DFT results

Calculations on AlHfPd in P6₃/mmc with r²SCAN yield a cell volume of 101.9 Å³ and a number of formula units Z of 2.
With TM, we obtain for CuHg2BSe4 in I-4 a volume of the conventional unit cell (Z = 2) of 353.3 Å³.
With r²SCAN, we obtain for AlLa₃O in Cmcm a unit cell volume of 517.7 Å³, a number of formula units Z of 4 and a volume per atom of 25.88 Å³.
Calculations on Ti2Ta2CoRu3Al8 in Fmm2 with PBEsol yield a unit cell volume of 979.0 Å³, a number of formula units Z of 4 and a volume per atom of 15.30 Å³.
Calculations on Br₅ClCs₂Zr in I4mm with PBEsol yield a unit cell volume of 618.3 Å³ and a number of atoms in the cell of 18.
Calculations on Hg₅S₂SeTe₂ in R3m with HSE06 yield a unit-cell volume (hexagonal axes) of 909.0 Å³, a number of formula units Z of 3 and a volume per atom of 30.30 Å³.
Calculations on Ge₄Pb₃Sn in I4̄2m with r²SCAN yield a cell volume V of 497.8 Å³, a number of formula units Z of 2 and a volume per atom of 31.11 Å³.
Calculations on MgHg2Te3 in I-4m2 with PET-MAD-S 1.6+D3(BJ) (machine-learned potential) yield a unit cell volume (Z = 2) of 410.7 Å³ and a volume per atom of 34.23 Å³.
With r²SCAN, we obtain for KNb₁₃O₃₃ in P1 a cell volume V (47 atoms) of 643.4 Å³ and a volume per atom of 13.69 Å³.
With PBEsol, we obtain for CdCs₂O₂ in I4/mmm a unit cell volume of 276.5 Å³ and a number of atoms in the cell of 10.
Calculations on Ag₂Ga₂SSeTe₂ in C2 with PBE0+SOC yield a unit cell volume (16 atoms) of 430.7 Å³.
With PBE, we obtain for Co₅Fe₆Ni in Cmmm a unit cell volume of 275.7 Å³ and a number of formula units Z of 2.